Si(100) contacted by Rh₃Se₈ by DFT (r2SCAN) → interface energy 0.67 J/m²
CSe₂ (space group Pa3̄) by DFT-LDA → volume 25.8 Å³ per atom
Sr3CuFe2O8 (space group Pmm2) by r2SCAN+U → rms displacement along one axis at 0 K (Sr) 0.039 Å, rms displacement along one axis at 0 K (Cu) 0.038 Å, rms displacement along one axis at 0 K (Fe) 0.036 Å, rms displacement along one axis at 0 K (O) 0.063 Å
Mn₂Ni₅Ge (space group Pbam), (041)-oriented surface by BEEF-vdW, on RPBE's structures → adsorption energy of O by BEEF-vdW 1.22 eV